Simulation summary

| Compound | Space group | Functional | Result |
|---|---|---|---|
| BaSr3Al2Nb2O12 | I4mm | DFT (PBEsol) | unit-cell volume (40 atoms) 485.1 Å³; volume per atom 12.13 Å³ |
| tetragonal BaPb2Bi | P4/mmm | r2SCAN meta-GGA | volume of the conventional unit cell 135.2 Å³; number of formula units Z 1 |
| hexagonal Ca3SSe2 | P-6m2 | DFT (PBE) | volume of the conventional unit cell 308.0 Å³; number of formula units Z 2 |
| Cd2Zn6Se5STe2 | Cm | PET-OMat-S (machine-learned potential) | volume of the unit cell 836.4 Å³; number of formula units Z 2 |
| cubic Hg4PoTe3 | Pm-3m | r2SCAN meta-GGA | unit cell volume (Z = 1) 230.5 Å³ |
| hexagonal TiS2 | P63/mmc | r2SCAN+rVV10 | unit cell volume 126.9 Å³; number of atoms in the cell 6 |
| trigonal In3NPAs | P3m1 | r2SCAN meta-GGA | volume of the conventional unit cell 275.1 Å³; number of formula units Z 2 |
| hexagonal TiCo3B2 | P6/mmm | DFT (PBE) | cell volume V 58.80 Å³; number of atoms in the cell 6 |
| orthorhombic HfTiC | Pmn21 | optB86b-vdW | unit-cell volume 87.94 Å³; number of formula units Z 2 |
| cubic LiPdGa2 | Fm-3m | DFT (PBEsol) | unit cell volume (Z = 4) 226.2 Å³ |
| tetragonal ordered AlSb0.5As0.5 | P4/mmm | HSE06 hybrid DFT | unit cell volume (4 atoms) 83.30 Å³ |
| Ag2SiTe3 | Cm | r2SCAN meta-GGA | conventional cell volume (Z = 2) 366.2 Å³ |